With DFT-r2SCAN, we obtain for Gd2CoSi2 (space group C2/m) a g(E_F) of 0.58 per eV per atom.